Simulation summary

Al2ZrS5 (#15) by r2SCAN+rVV10 => computed smallest direct band-gap energy E_g,dir 1.30 eV
LaZn2GeC (Cmcm) by r²SCAN => longest C bond length in the first coordination shell 1.965 Å
HfCoSi (#129) by PBEsol => second-order elastic constant C33 352.9 GPa, second-order elastic constant C44 110.1 GPa, Poisson's ratio ν_H in the Hill approximation 0.255, isotropic aggregate V_P 5.693 km/s, isotropic aggregate V_S 3.266 km/s, elastic Debye temperature θ_D 445.2 K
MnFe2Cd (P4/mmm) by LDA (remark: doubtful) => ΔH_f 0.44 eV atom⁻¹
LiMnVF6 (#150) by r2SCAN+U => pressure coefficient of the band gap dE_g/dP -3.7 meV/GPa, computed band-gap deformation potential dE_g/d ln V 0.31 eV, computed direct band gap deformation potential ∂E_g,dir/∂ln V 0.31 eV, volume scaling exponent of the magnetic moment 0.05, bulk modulus of elasticity 84.3 GPa
Ta3Mo5C4N4 (#8), P substitutional on C (site 3 of 3), 1-in-8 replacement by r²SCAN => substitutional energy 1.08 eV
NaSe (#194) by PBEsol (remark: without LO-TO splitting) => top zone-centre optical mode 243 cm^-1
RbIn3S5 (P2/m) by r2SCAN+rVV10 => effective mass m_n* for electrons 9° away from the c axis 0.69 m_e, electron mass transverse to that direction 0.44 m_e
ScFePH (#129), recoil-free γ-ray resonance absorption by iron-57 by r²SCAN => Fe Mössbauer isomer shift with respect to α-iron 0.33 mm/s, quadrupole splitting (QS) at the Fe site 0.44 mm/s, electric field gradient (EFG) V_zz at iron nuclei 2.67 ×10²¹ V/m², asymmetry parameter η of the Fe EFG tensor 0.00, local spin moment inside the Fe sphere 2.71 μB
Cu2MgSe2 (#166) by HSE06 + spin-orbit coupling => 900 K conductivity-to-relaxation-time ratio (undoped) 0.0022 ×10¹⁸ per Ω m s
Na6WP4 (P63mc) by r²SCAN => electric field gradient (EFG) V_zz at tungsten nuclei 0.98 ×10²¹ V/m², asymmetry parameter η of the W EFG tensor 0.00
In2GaF5 (C2/c), Sn on In's site, in the growth that favours it most by r2SCAN+rVV10 with HSE06 band edges (remark: further charges may be stable) => defect formation energy ΔH_D,q (q = +1, E_F = E_V) -0.79 eV, defect formation energy ΔH_D,q (q = 0, E_F = E_V) 1.22 eV
Ga3AlP3As (#160) by r²SCAN => ΔH_f -0.55 eV atom⁻¹
CsZnP (#187), uniaxial strain ∥ [1-100]: -1.6% by HSE06 => average volume per atom 28.4 A^3/atom
W5Si3/Si (111) Schottky contact by r2SCAN with HSE06 band edges => Schottky barrier to the conduction band 0.449 eV, Schottky barrier to the valence band 0.670 eV
Ca2IrAl (#160) by r2SCAN+rVV10 => ΔH_f -0.48 eV atom⁻¹